First-principles data

N2H11PO8S (#7) by the RPA on formation and cohesion (on r2SCAN's orbitals) => RPA cohesive energy 3.73 eV per atom, E_f (RPA) -1.09 eV per atom
Sn3Sc5 (#193) by the RPA on formation and cohesion (on r2SCAN's orbitals) => RPA cohesive energy 4.46 eV per atom
ordered Cd0.75Zn0.25Se (#215) by the RPA on formation and cohesion (on r2SCAN's orbitals) => RPA cohesive energy 2.47 eV per atom, E_f (RPA) -0.77 eV per atom
AlLiB4C4 (#14) by the RPA on formation and cohesion (on r2SCAN's orbitals) => RPA cohesive energy 5.76 eV per atom, E_f (RPA) -0.22 eV per atom
P2-type sodium cobalt oxide by the RPA on formation and cohesion (on r2SCAN's orbitals) => RPA cohesive energy 4.07 eV per atom
Ru4MnHf5 (#123) by the RPA on formation and cohesion (on r2SCAN's orbitals) => RPA cohesive energy 6.74 eV per atom
Al2CS (#122) by the RPA on formation and cohesion (on r2SCAN's orbitals) => RPA cohesive energy 4.89 eV per atom, E_f (RPA) -0.82 eV per atom
rocksalt titanium nitride by the RPA on formation and cohesion (on r2SCAN's orbitals) => RPA cohesive energy 6.45 eV per atom; vs lab value: cohesive energy = 6.63 eV per atom (cubic, atomization energy from thermochemical data at 298 K)
LiSiBO4 (I-4) by the RPA on formation and cohesion (on r2SCAN's orbitals) => RPA cohesive energy 5.86 eV per atom, E_f (RPA) -2.819 eV per atom